Calculated properties

We ran r²SCAN+rVV10 on Fe1 Y1 (R3̄m) and found that its net magnetic moment μ is 0.77 μ_B/atom. We ran r²SCAN+U on Gd1 Ni1 O2 (C2/m) and found that its net magnetic moment μ is 0.00 μ_B/atom. When Ba2 Cu2 F7 (P1̄) is calculated with r2SCAN, the net magnetic moment μ is 0.09 μ_B/atom. We ran r²SCAN+rVV10 on In4 Ni1 (Cmce) and found that its net magnetic moment μ is 0.00 μ_B/atom. We ran r²SCAN+rVV10 on VPt2Se4Te2 (C2/m) and found that its net magnetic moment μ is 0.19 μ_B/atom. When Br6 In2 Mn1 Sn1 (P2₁/c) is calculated with r²SCAN+U+rVV10, the net magnetic moment μ is 0.00 μ_B/atom. When Fe3 Si6 Y2 (P3̄m1) is calculated with r2SCAN, the net magnetic moment μ is 0.00 μ_B/atom. We ran r²SCAN+rVV10 on Cs1 Eu1 Mg1 Se3 (Cmcm) and found that its net magnetic moment μ is 0.00 μ_B/atom.